1. monoclinic Zn4(P2S6)3 (C2/m), fluorine-on-sulfur substitution (F_S), 8j position, fractional coordinates 0.08, 0.35, 0.34, at the defect's most favourable allowed chemical potentials: r²SCAN+rVV10 with HSE06 band edges formation energy at the VBM for charge state +1 -0.01 eV, formation energy at the VBM for charge state 0 2.08 eV, formation energy at the VBM for charge state -1 3.48 eV
2. orthorhombic CsLiSO4 (Pnma), interstitial hydrogen atom (H_i), growth conditions most conducive to defect formation: r²SCAN with HSE06 band edges (remark: The perfect crystal gains by a distortion that a defect or a carrier set off in another calculation, so it is probably unstable at 0 K, and these numbers are for the undistorted form) formation energy at the VBM for charge state +1 -1.98 eV, formation energy at the VBM for charge state 0 3.06 eV, formation energy at the VBM for charge state -1 7.06 eV
3. KNdS2 (R-3m), Pm on Nd's site, in the growth that favours it most: r²SCAN+rVV10 with HSE06 band edges formation energy at the VBM for charge state +2 0.36 eV, formation energy at the VBM for charge state +1 -0.06 eV, formation energy at the VBM for charge state 0 -0.02 eV
4. Sr2MgGe2O7 melilite, interstitial hydrogen atom (H_i), growth conditions most conducive to defect formation: r²SCAN with HSE06 band edges (remark: further charges may be stable) formation energy at the VBM for charge state +1 -2.34 eV, formation energy at the VBM for charge state -1 5.69 eV